Q: What does r2SCAN+U give for Li3MnV(PO4)3 (P-1, triclinic)?
A: The energy above hull (E_hull) is 26 meV atom⁻¹ and the mass per unit volume is 2.99 g/cm³.